Simulation summary

Crystal	Space group	Method	Result
BaTaRuAs<sub>2</sub>	I-4m2	r2SCAN	cell volume 223.9 Å³; number of formula units Z 2
Ca2PdF6	Cmce	r2SCAN	cell volume (Z = 4) 484.6 Å³
K<sub>2</sub>MgZnSTe<sub>2</sub>	Cm	r2SCAN	cell volume (14 atoms) 431.5 Å³
Hf<sub>2</sub>Nb<sub>3</sub>Pt	R-3m	r2SCAN	cell volume (hexagonal axes, 18 atoms) 342.6 Å³; volume per atom 19.03 Å³
TaAs2	C2/m	r²SCAN+rVV10	cell volume (Z = 4) 214.6 Å³
AgAl	Pmmn	PBE	cell volume (Z = 2) 67.66 Å³
MgSe<sub>2</sub>	Pnnm	PET-OMAD-S (machine-learned potential)	cell volume (Z = 2) 136.2 Å³
SnGeO<sub>4</sub>	P-3m1	rVV10	cell volume 75.49 Å³; number of formula units Z 1